Simulation summary

AlGa6ScN8 in P-42m, #111 by r²SCAN+SOC -> cell volume V (16 atoms) 185.7 Å³